Computed values

At the r2SCAN+SOC level, InAlB2As4 [Pmm2] shows a unit cell volume of 153.5 Å³ and a number of formula units Z of 1.